First-principles data

compound, space group, system, functional, remark, result
monoclinic Mo2Ti2Se3Te5, #8, external pressure of 8 GPa, vdW-DF2, -, electronic density of states near the Fermi level (within about 0.4 eV) 0.696 states/eV per atom
trigonal Ga4N2PAs, #156, ordered P3m1 structure with 20% unlike-atom pairs, r2SCAN, -, electronic density of states near the Fermi level (within about 0.4 eV) 0.055 states/eV per atom; relative energy taking the P3m1 atomic ordering with 40% unlike-species pairs as zero -23.03 meV atom⁻¹
cubic Ti3MgC, #221, "substitutional Sn on the Mg site, substitution level 1/8", HSE06, -, electronic density of states near the Fermi level (within about 0.4 eV) 0.428 states/eV per atom
hexagonal Ir3Mo, #194, "substitutional Y on the Ir site, substitution level 1/18", r2SCAN+SOC, -, electronic density of states near the Fermi level (within about 0.4 eV) 0.698 states/eV per atom
La2AgCu4Ge3, P-4m2, "neutral Ge-on-Cu antisite (site 2 of 3), 30-atom cell", r2SCAN+SOC, -, electronic density of states near the Fermi level (within about 0.4 eV) 0.406 states/eV per atom
D022 Al3Nb, #139, "substitutional Hg on the Al site (site 2 of 2), substitution level 1/27", HSE06, -, electronic density of states near the Fermi level (within about 0.4 eV) 0.179 states/eV per atom
La2Ni3P4, P-4m2, "neutral Ni vacancy (site 2 of 3), 36-atom cell", LDA, -, electronic density of states near the Fermi level (within about 0.4 eV) 0.411 states/eV per atom
MgPtSn, F-43m, -, optB86b-vdW, -, electronic density of states near the Fermi level (within about 0.4 eV) 0.426 states/eV per atom
orthorhombic Ni3Ir3Hf2, #47, -, r2SCAN, -, electronic density of states near the Fermi level (within about 0.4 eV) 0.729 states/eV per atom
tetragonal Al3Ni8CoTi4, #123, external pressure of 8 GPa, r2SCAN, -, electronic density of states near the Fermi level (within about 0.4 eV) 0.737 states/eV per atom; spin polarization around the Fermi energy -1.97 %; maximum local spin moment 2.004 Bohr magnetons
TiWC, I41md, -, r2SCAN-L, -, electronic density of states near the Fermi level (within about 0.4 eV) 0.423 states/eV per atom
monoclinic PtSTe, #6, -, rVV10, -, electronic density of states near the Fermi level (within about 0.4 eV) 0.366 states/eV per atom
trigonal AlCr7VTa3, #156, "neutral Cr vacancy (site 2 of 3), 36 atoms/cell", HSE06, -, electronic density of states near the Fermi level (within about 0.4 eV) 0.565 states/eV per atom
rhombohedral ZnPt3Sr2, #166, -, r2SCAN, -, electronic density of states near the Fermi level (within about 0.4 eV) 0.329 states/eV per atom; maximum zone-centre vibrational frequency of the computational cell 194.8 1/cm
trigonal Sn4NbS8Se2, #164, -, r2SCAN+D3(BJ), -, electronic density of states near the Fermi level (within about 0.4 eV) 0.171 states/eV per atom
orthorhombic Co4Zr3Si4, #71, -1.6% equibiaxial strain in (001), r2SCAN, -, electronic density of states near the Fermi level (within about 0.4 eV) 0.627 states/eV per atom; direction-averaged in-plane stress σip (positive for tension) -6.576 GPa
YSc3Sb3Te, Imma, -, vdW-DF-cx, -, electronic density of states near the Fermi level (within about 0.4 eV) 0.373 states/eV per atom
orthorhombic AuPd2Ni2, #47, 1/1 superlattice, rVV10, -, electronic density of states near the Fermi level (within about 0.4 eV) 1.367 states/eV per atom; spin polarization around the Fermi energy -49.95 %; maximum local spin moment 0.778 Bohr magnetons
tetragonal Ni2B, #140, "substitutional Al on the B site, with 6.25% aluminum", v2-sregTM, -, electronic density of states near the Fermi level (within about 0.4 eV) 0.664 states/eV per atom
Y2Co5Ni5, Pmmm, "Pt substituting for Co (next to 3 Co and 5 Ni), 1 in 10", HSE06, "doubtful: the cells may be in different spin or electronic states, so their differences needn't come from the stated change", electronic density of states near the Fermi level (within about 0.4 eV) 0.333 states/eV per atom; spin polarization around the Fermi energy -21.26 %; total magnetization of the cell 21.05 Bohr magnetons; maximum local spin moment 2.188 Bohr magnetons
tetragonal ordered TiTa0.5Nb2.5, #131, at the lattice parameters of Ti2TaMo5, r2SCAN, -, electronic density of states near the Fermi level (within about 0.4 eV) 1.354 states/eV per atom
tetragonal SnCuHf, #139, "substitutional Sb on the Sn site, substitution level 1/10", r2SCAN+rVV10, -, electronic density of states near the Fermi level (within about 0.4 eV) 0.319 states/eV per atom
tetragonal GeP, #107, -, LDA, -, electronic density of states near the Fermi level (within about 0.4 eV) 0.215 states/eV per atom
cubic SnCu4Sc, #216, -, SCAN, -, electronic density of states near the Fermi level (within about 0.4 eV) 0.563 states/eV per atom
tetragonal Al6Cu2RhPt3, #107, +2% equibiaxial strain in (001), r2SCAN+D3(BJ), -, electronic density of states near the Fermi level (within about 0.4 eV) 0.336 states/eV per atom; direction-averaged in-plane stress σip (positive for tension) 4.148 GPa
fluorite-type Sn2Pt, -, -, r2SCAN, doubtful, electronic density of states near the Fermi level (within about 0.4 eV) 0.392 states/eV per atom
AuAg4Sn, P-1, -, PBEsol, -, electronic density of states near the Fermi level (within about 0.4 eV) 0.291 states/eV per atom
Chevrel phase Mo6CaSe8, -, "substitutional Te on the Se site (next to 1 Ca and 3 Mo), substitution level 1/16", N12, -, electronic density of states near the Fermi level (within about 0.4 eV) 0.428 states/eV per atom
La4SiSbS2, Imma, -, PBEsol, -, electronic density of states near the Fermi level (within about 0.4 eV) 0.402 states/eV per atom
orthorhombic ordered YGa0.75Al0.25, #25, -, r2SCAN+SOC, -, electronic density of states near the Fermi level (within about 0.4 eV) 0.709 states/eV per atom
hexagonal Al3PdHf2, #194, "neutral Hf vacancy, 36 atoms/cell", vdW-DF2, -, electronic density of states near the Fermi level (within about 0.4 eV) 0.753 states/eV per atom
orthorhombic NiLa2As, #62, -, PBEsol, -, electronic density of states near the Fermi level (within about 0.4 eV) 0.778 states/eV per atom; VRH shear modulus G 31.08 GPa; isotropic Young's modulus in the Voigt–Reuss–Hill (VRH) scheme 80.87 GPa; VRH Poisson's ratio 0.301; aggregate compressional wave velocity VP 3.890 km/s; polycrystalline transverse sound velocity 2.075 km/s